When PtTe5 (space group Cmmm) (at 4.5 GPa) is calculated with rVV10, the lowest optical phonon at the zone centre (negative if imaginary) is 24.94 cm⁻¹.
When monoclinic barium silver niobium selenide (BaAgNbSe$_4$) (space group P2$_1$/m, no. 11) is calculated with r2SCAN+rVV10, the density is 5.42 g/cm³.
We ran r2SCAN with spin–orbit coupling on holes in cubic yttrium scandium fluoride (YScF$_6$) (space group Fm$\bar{3}$m, no. 225) and found that its highest power factor over relaxation time (300 K) is 33 ×10¹⁰ W/(m K² s), its highest power factor over relaxation time (600 K) is 44 ×10¹⁰ W/(m K² s) and its highest power factor over relaxation time (900 K) is 47 ×10¹⁰ W/(m K² s).
We ran DFT (r2SCAN) on the N$_{\mathrm{i}}^{0}$ defect in triclinic yttrium niobium carbide (Y$_2$Nb$_2$C$_3$) (space group P$\bar{1}$, no. 2) (periodic cell with 35 atoms) and found that its largest shift of a host atom is 0.089 Å.
When rhombohedral V$_7$Al intermetallic (space group R$\bar{3}$m, no. 166) is calculated with HISS, the density of states within about 0.4 eV of the Fermi level is 0.763 states/eV per atom.
When orthorhombic niobium tungsten germanide (Nb$_{14}$WGe) (space group Cmmm, no. 65) is calculated with DFT (r2SCAN), the unscreened plasma energy of free electrons is 4.97 eV, the least unscreened plasma energy over polarisations is 4.06 eV, the lowest plasmon is 21.39 eV, the plasmonic quality −ε1/ε2 at 633 nm is 0.24, the sunlight absorbed by an opaque piece is 33 % and the daylight through a 10 nm film is 19 %.
We ran DFT (r2SCAN) on orthorhombic Mg$_6$Zn$_5$Al intermetallic (space group Cmmm, no. 65) and found that its calculated band gap is 0.00 eV.
We ran DFT (r2SCAN) on rhombohedral Ba$_6$Sr$_8$Ca intermetallic (space group R$\bar{3}$, no. 148) and found that its gap slope with pressure is 12.0 meV/GPa, its calculated gap slope with log volume is -0.12 eV, its calculated least direct gap slope with log volume is 0.27 eV, its log moment slope with log volume is 0.11 and its hydrostatic bulk modulus is 10.0 GPa.
When monoclinic La$_4$Ru$_3$ intermetallic (space group C2/m, no. 12) is calculated with DFT (r2SCAN), the resistivity times mean free path along worst axis is 72.0 ×10⁻¹⁶ Ω m².
When beta-HNaO$_4$S is calculated with DFT (r2SCAN) (remark: without LO-TO splitting), the top optical phonon is 3211 cm⁻¹.
When tetragonal ZrPd$_6$Al intermetallic (space group P4/mmm, no. 123) is calculated with DFT (r2SCAN), the unscreened plasma energy of free electrons is 3.57 eV, the least unscreened plasma energy over polarisations is 3.21 eV, the sunlight absorbed by an opaque piece is 42 %, the daylight through a 10 nm film is 12 %, the width of hyperbolic range is 0.00 eV and the mean interband ε2 from 800 to 2500 nm is 24.
We ran r2SCAN+rVV10 on tetragonal BaSr$_3$Pd intermetallic (space group I4mm, no. 107) and found that its elastic constant (C11) is 33.9 GPa, its elastic constant (C12) is 10.1 GPa, its elastic constant (C13) is 7.6 GPa, its elastic constant (C33) is 21.1 GPa, its elastic constant (C44) is 9.0 GPa and its elastic constant (C66) is 10.6 GPa.
We ran DFT (r2SCAN) on trigonal barium silver phosphide (Ba$_6$AgP$_2$) (space group P$\bar{3}$1m, no. 162) and found that its elongation of the equilibrium shape is 1, its flatness of the equilibrium shape is 1.09, its share of the equilibrium shape on its main form of face is 46 %, its mean surface energy of the equilibrium shape is 0.35 J/m², its formation energy of a 5 nm particle is -0.579 eV per atom and its sphericity of the equilibrium shape is 0.92.
When tetragonal CrFe$_3$Ir$_{12}$ intermetallic (space group P4/mmm, no. 123) is calculated with DFT (r2SCAN), the bulk modulus is 306 GPa.
We ran r2SCAN+rVV10 on the (110) surface of MgCdZn2Te4 (space group I-42m) (ending in MgCdTe2 over Zn2Te2, from the bulk band edges) and found that its surface ionization energy is 5.49 eV.
When the (101) surface of Ca5Pd4Ag (space group P4/mmm) (3.4 Å film) is calculated with HISS, the calculated band gap is 0.00 eV.
We ran DFT (r2SCAN) on the (11$\bar{2}$0) surface of hexagonal LiNiSn intermetallic (space group P6$_3$/mmc, no. 194) (remark: on (11−20), nearest to Ni) and found that its barrier to splitting gaseous H2 in r2SCAN is 0.19 eV.
When monoclinic Sc$_8$PdAu$_2$ intermetallic (space group C2/m, no. 12) is calculated with DFT (r2SCAN), the field gradient Vzz (Pd) is 3.38 ×10²¹ V/m², the field gradient's asymmetry (Pd) is 0.97, the quadrupole coupling size (Pd) is 53.9 MHz and the highest NQR line (Pd) is 14.3 MHz.
When the TiC(100)/NbGa$_3$(001) interface is calculated with r2SCAN+rVV10, the work of separation is 2.13 J/m², the shortest distance across is 2.06 Å and the contact potential is 0.22 eV.
When cubic EuTl$_3$ intermetallic (space group Pm$\bar{3}$m, no. 221) is calculated with DFT (r2SCAN), the log moment slope with log volume is 0.06 and the hydrostatic bulk modulus is 37.6 GPa.
When tetragonal scandium palladium silicide (ScPd$_2$Si$_2$) (space group I4/mmm, no. 139) is calculated with DFT (r2SCAN), the mean Bader basin volume (Sc) is 11.8 Å³, the mean Bader basin volume (Pd) is 18.5 Å³ and the mean Bader basin volume (Si) is 15.6 Å³.
When orthorhombic B$_2$BaGa$_2$O$_7$ (space group Cmcm, no. 63) is calculated with DFT (r2SCAN), the elastic constant (C11) is 142 GPa, the elastic constant (C12) is 89.1 GPa, the elastic constant (C13) is 44.5 GPa, the elastic constant (C22) is 201 GPa, the elastic constant (C23) is 48.7 GPa and the elastic constant (C33) is 126 GPa.
When the (001) surface of C8H10K4O13 (space group C2) (ending in H over KO2) is calculated with r2SCAN+rVV10, the outer atoms move out from slab middle (H) is 0.04 Å.
When orthorhombic tungsten arsenide (WAs$_2$) (space group Cmc2$_1$, no. 36) is calculated with DFT (r2SCAN), the states at Fermi level with spin-orbit coupling is 0.18 per eV per atom.
When amorphous iron-zirconium-boron (78 at.% Fe, 7 at.% Zr and 15 at.% B) is calculated with DFT (r2SCAN) (remark: a learned potential made the glass), the harmonic heat capacity (100 K) is 0.230 J/(g K), the harmonic heat capacity (150 K) is 0.320 J/(g K), the harmonic heat capacity (200 K) is 0.372 J/(g K), the harmonic heat capacity (250 K) is 0.403 J/(g K), the harmonic heat capacity (300 K) is 0.423 J/(g K) and the harmonic heat capacity (400 K) is 0.446 J/(g K).
When the Nb$_3$Si$_2$(100)/LaCuO$_2$(11$\bar{2}$0) interface is calculated with r2SCAN+rVV10 (remark: this method failed a lab check: work of separation), the work of separation is 1.87 J/m².
When trigonal scandium tin oxide (Sc$_6$Sn$_2$O) (space group P$\bar{3}$m1, no. 164) is calculated with DFT (r2SCAN), the electrons outside the atoms per formula unit is 0.03.
We ran r2SCAN shifted to the HSE06 gap on monoclinic sodium aluminum phosphide (NaAlP) (space group C2/m, no. 12) and found that its calculated onset above band gap is 1.18 eV, its onset of direct absorption at 10 per μm is 2.62 eV, its direct absorption at 589 nm is 0.83 per μm and its efficiency of an ideal solar cell 0.5 μm thick by direct absorption is 7.3 %.
We ran HSE06+D3 on triclinic Br$_3$I (space group P$\bar{1}$, no. 2) (under 1 GPa) and found that its lattice constant a is 5.605 Å, its lattice constant b is 6.077 Å, its lattice constant c is 8.620 Å, its density is 4.495 g/cm³, its mean distance to the nearest neighbour is 2.600 Å and its shortest distance from I to its first shell of neighbours is 2.511 Å.
We ran r2SCAN+rVV10 on monoclinic C$_6$H$_8$MnO$_4$ (space group C2/c, no. 15) and found that its mean electron mass is 6.40 electron masses.
We ran r2SCAN+rVV10 and r2SCAN on monoclinic barium silver selenide (Ba$_2$Ag$_2$Se$_3$) (space group C2/m, no. 12) and found that its electron Frohlich coupling is 0.989, its electron polaron binding is 20 meV, its electron polaron mass is 0.26 m_e, its hole Frohlich coupling is 1.89, its hole polaron binding is 39 meV and its hole polaron mass is 1.0 m_e.
We ran hybrid DFT (HSE06) on Cd3SnS4 (space group P4/mmm) and found that its lowest optical phonon at the zone centre (negative if imaginary) is 43.54 cm⁻¹.